crystal & symmetry & case & theory & remark & result \\
\hline
InNi3Sn3 & Cm & - & PBEsol+DMFT & - & electronic specific heat coefficient 9.037 mJ/(mol K²) \\
ZnCoP$_{2}$O$_{7}$ & P2$_{1}$/c, No. 14 & - & r²SCAN+U & - & vibrational entropy S$_{vib}$ at T = 50 K 10 J/(mol K); vibrational entropy S$_{vib}$ at T = 100 K 44 J/(mol K); vibrational entropy S$_{vib}$ at T = 200 K 118 J/(mol K); vibrational entropy S$_{vib}$ at T = 298 K 183 J/(mol K); vibrational entropy S$_{vib}$ at T = 600 K 330 J/(mol K); vibrational entropy S$_{vib}$ at T = 1000 K 458 J/(mol K) \\
HfW$_{2}$VC$_{4}$ (hafnium tungsten vanadium carbide) & P4/mmm, No. 123 & at the lattice parameters of HfTa$_{2}$VC$_{4}$ & PBEsol+DMFT & - & electronic specific heat coefficient 11.232 mJ/(mol K²) \\
Bi2AmO4Br & P4/mmm & - & DFT-r2SCAN & - & energy above hull (E$_{hull}$) 0.0 meV atom⁻¹; E$_{coh}$ per atom 4.42 eV atom⁻¹; N(E$_{F}$) 0.09 per eV per atom; γ$_{band}$ 1.68 mJ/(mol K²); calculated density 9.28 g cm⁻³; ΔE$_{f}$ with SOC -1.880 eV atom⁻¹ \\
amorphous Sn$_{0.65}$In$_{0.29}$W$_{0.06}$O$_{1.915}$ & - & - & r²SCAN+rVV10 & a learned potential made the glass & vibrational entropy at 300 K 2.45 k_B per atom; zero-point energy (ZPE) 67.3 meV atom⁻¹ \\
Y$_{2}$Ti$_{2}$O$_{5}$Te$_{2}$ & I4/mmm, No. 139 & - & r²SCAN+rVV10 & - & energy above hull (E$_{hull}$) 56 meV atom⁻¹; E$_{coh}$ per atom 6.39 eV atom⁻¹; N(E$_{F}$) 0.17 per eV per atom; γ$_{band}$ 4.4 mJ/(mol K²); calculated density 5.14 g cm⁻³; ΔE$_{f}$ with SOC -2.955 eV atom⁻¹ \\
RuSi$_{2}$ (ruthenium silicide) & P4/mmm, No. 123 & - & PBEsol+DMFT & - & electronic specific heat coefficient 1.929 mJ/(mol K²) \\
LaAlTeO$_{6}$ & P$\bar{3}$1c, No. 163 & - & DFT-r2SCAN & - & isochoric molar heat capacity at 50 K 24.3 J/(mol K); isochoric molar heat capacity at 100 K 59.4 J/(mol K); isochoric molar heat capacity at 200 K 121.5 J/(mol K); isochoric molar heat capacity at 298 K 161.1 J/(mol K); isochoric molar heat capacity at 600 K 204.3 J/(mol K); isochoric molar heat capacity at 1000 K 216.9 J/(mol K) \\
Li$_{3}$TeF & Pm$\bar{3}$m, No. 221 & - & r²SCAN, harmonic & - & ratio of the frequencies just above and just below the lowest phonon gap in r2SCAN (1 for a gapless spectrum) 1.28; zero-point vibrational energy (ZPVE) from the r2SCAN meta-GGA 39.9 meV atom⁻¹; vibrational entropy S$_{vib}$ at 298 K (r2SCAN) 141.5 J/(mol K); octahedral tilt mode frequency (r2SCAN, negative if imaginary) 170 cm⁻¹ \\
TiVFe & Cmcm & - & DFT-r2SCAN & - & energy above hull (E$_{hull}$) 74 meV atom⁻¹; E$_{coh}$ per atom 4.75 eV atom⁻¹; N(E$_{F}$) 0.59 per eV per atom; γ$_{band}$ 4.17 mJ/(mol K²); calculated density 6.40 g cm⁻³ \\
ZrTaNi4Te6 & Pm & - & PBEsol+DMFT & - & electronic specific heat coefficient 33.11 mJ/(mol K²) \\
Pd$_{4}$Au$_{3}$In intermetallic & I4/mmm, No. 139 & - & DFT-r2SCAN & - & energy above hull (E$_{hull}$) 0.0 meV atom⁻¹; E$_{coh}$ per atom 3.95 eV atom⁻¹; N(E$_{F}$) 0.17 per eV per atom; γ$_{band}$ 3.28 mJ/(mol K²); calculated density 14.31 g cm⁻³; ΔE$_{f}$ with SOC -0.316 eV atom⁻¹ \\
Ca$_{5}$Au$_{4}$In intermetallic & P4/mmm, No. 123 & - & DFT-r2SCAN & - & energy above hull (E$_{hull}$) 31 meV atom⁻¹; E$_{coh}$ per atom 3.42 eV atom⁻¹; N(E$_{F}$) 0.58 per eV per atom; γ$_{band}$ 13.7 mJ/(mol K²); calculated density 7.50 g cm⁻³; ΔE$_{f}$ with SOC -0.773 eV atom⁻¹ \\
Ta$_{2}$MoSi$_{2}$ (tantalum molybdenum silicide) & P4/mbm, No. 127 & - & PBEsol+DMFT & - & electronic specific heat coefficient 7.540 mJ/(mol K²) \\
Ti$_{2}$Cr$_{2}$C$_{3}$ (titanium chromium carbide) & R$\bar{3}$m, No. 166 & - & PBEsol+DMFT & - & electronic specific heat coefficient 15.687 mJ/(mol K²) \\
pavonite (AgBi$_{3}$S$_{5}$) & - & - & DFT-r2SCAN & - & isochoric molar heat capacity at 50 K 93.6 J/(mol K); isochoric molar heat capacity at 100 K 157.5 J/(mol K); isochoric molar heat capacity at 200 K 201.6 J/(mol K); isochoric molar heat capacity at 298 K 213.3 J/(mol K); isochoric molar heat capacity at 600 K 221.4 J/(mol K); isochoric molar heat capacity at 1000 K 223.2 J/(mol K) \\
NiRh$_{3}$B$_{3}$ (nickel rhodium boride) & R$\bar{3}$, No. 148 & - & DFT-r2SCAN & - & energy above hull (E$_{hull}$) 45 meV atom⁻¹; E$_{coh}$ per atom 5.99 eV atom⁻¹; N(E$_{F}$) 0.31 per eV per atom; γ$_{band}$ 5.18 mJ/(mol K²); calculated density 9.19 g cm⁻³ \\
Pd$_{3}$Bi with 12/24 substitution of Pd atoms by Au and 4/8 substitution of Bi atoms by In & - & - & DFT-r2SCAN & - & ΔV/V on formation from the elements -10.2 %; ΔH$_{f}$ -0.245 eV/atom; ΔE vs. competing phases 0.048 eV/atom \\
LiCrSnS$_{4}$ (lithium chromium tin sulfide) & Imma, No. 74 & - & DFT-r2SCAN & - & isochoric molar heat capacity at 50 K 24.5 J/(mol K); isochoric molar heat capacity at 100 K 72.8 J/(mol K); isochoric molar heat capacity at 200 K 133.0 J/(mol K); isochoric molar heat capacity at 298 K 153.3 J/(mol K); isochoric molar heat capacity at 600 K 168.7 J/(mol K); isochoric molar heat capacity at 1000 K 172.2 J/(mol K) \\
TiSnSe$_{4}$ (titanium tin selenide) & C2/m, No. 12 & - & r²SCAN+rVV10 & - & energy above hull (E$_{hull}$) 66 meV atom⁻¹; E$_{coh}$ per atom 4.01 eV atom⁻¹; N(E$_{F}$) 0.25 per eV per atom; γ$_{band}$ 3.54 mJ/(mol K²); calculated density 5.48 g cm⁻³; ΔE$_{f}$ with SOC -0.806 eV atom⁻¹ \\
LaCuPO & P4/nmm, No. 129 & - & DFT-r2SCAN & - & energy above hull (E$_{hull}$) 30 meV atom⁻¹; E$_{coh}$ per atom 5.47 eV atom⁻¹; N(E$_{F}$) 0.36 per eV per atom; γ$_{band}$ 3.40 mJ/(mol K²); calculated density 6.06 g cm⁻³ \\
NiTeSe & Pmn2$_{1}$, No. 31 & - & PBEsol+DMFT & - & electronic specific heat coefficient 4.095 mJ/(mol K²) \\
V$_{5}$Zn$_{2}$C$_{3}$ (vanadium zinc carbide) & R$\bar{3}$m, No. 166 & - & DFT-r2SCAN & - & energy above hull (E$_{hull}$) 16 meV atom⁻¹; E$_{coh}$ per atom 5.39 eV atom⁻¹; N(E$_{F}$) 0.48 per eV per atom; γ$_{band}$ 11.4 mJ/(mol K²); calculated density 6.21 g cm⁻³ \\
ScMgPt intermetallic & Cmcm, No. 63 & - & DFT-r2SCAN & - & energy above hull (E$_{hull}$) 9 meV atom⁻¹; E$_{coh}$ per atom 4.75 eV atom⁻¹; N(E$_{F}$) 0.61 per eV per atom; γ$_{band}$ 4.32 mJ/(mol K²); calculated density 7.85 g cm⁻³; ΔE$_{f}$ with SOC -0.930 eV atom⁻¹ \\
HfNb4Mn5 & P4/mmm & - & DFT-r2SCAN & - & energy above hull (E$_{hull}$) 94 meV atom⁻¹; E$_{coh}$ per atom 4.81 eV atom⁻¹; N(E$_{F}$) 0.33 per eV per atom; γ$_{band}$ 7.7 mJ/(mol K²); calculated density 9.48 g cm⁻³; ΔE$_{f}$ with SOC 0.008 eV atom⁻¹ \\
Ca$_{2}$PdSn$_{8}$ intermetallic & P4/mmm, No. 123 & - & DFT-r2SCAN & - & energy above hull (E$_{hull}$) 87 meV atom⁻¹; E$_{coh}$ per atom 3.43 eV atom⁻¹; N(E$_{F}$) 0.38 per eV per atom; γ$_{band}$ 9.9 mJ/(mol K²); calculated density 6.68 g cm⁻³; ΔE$_{f}$ with SOC -0.308 eV atom⁻¹ \\
SrCaMgBi2 & Cmc21 & - & r²SCAN+rVV10 & - & vibrational entropy S$_{vib}$ at T = 50 K 39.5 J/(mol K); vibrational entropy S$_{vib}$ at T = 100 K 94.0 J/(mol K); vibrational entropy S$_{vib}$ at T = 200 K 168.0 J/(mol K); vibrational entropy S$_{vib}$ at T = 298 K 215.0 J/(mol K); vibrational entropy S$_{vib}$ at T = 600 K 300.5 J/(mol K); vibrational entropy S$_{vib}$ at T = 1000 K 364.0 J/(mol K) \\
amorphous Ge$_{21}$S$_{65}$Te$_{14}$ & - & - & r²SCAN+rVV10 & a learned potential made the glass & vibrational entropy at 300 K 4.07 k_B per atom; zero-point energy (ZPE) 39.1 meV atom⁻¹ \\
LaTi$_{2}$Ga$_{2}$ intermetallic & I4/mmm, No. 139 & - & PBEsol+DMFT & - & electronic specific heat coefficient 30.995 mJ/(mol K²) \\
EuGa$_{4}$ intermetallic & I4/mmm, No. 139 & - & DFT-r2SCAN & - & energy above hull (E$_{hull}$) 0.0 meV atom⁻¹; E$_{coh}$ per atom 3.21 eV atom⁻¹; N(E$_{F}$) 0.27 per eV per atom; γ$_{band}$ 3.15 mJ/(mol K²); calculated density 7.09 g cm⁻³ \\
Co$_{7}$Cu intermetallic & Imm2, No. 44 & - & PBEsol+DMFT & - & electronic specific heat coefficient 106.96 mJ/(mol K²) \\
Sc$_{6}$SiAs$_{2}$Te$_{3}$ & C2/m, No. 12 & - & DFT-r2SCAN & - & energy above hull (E$_{hull}$) 25 meV atom⁻¹; E$_{coh}$ per atom 4.83 eV atom⁻¹; N(E$_{F}$) 0.40 per eV per atom; γ$_{band}$ 11.3 mJ/(mol K²); calculated density 5.00 g cm⁻³; ΔE$_{f}$ with SOC -1.374 eV atom⁻¹ \\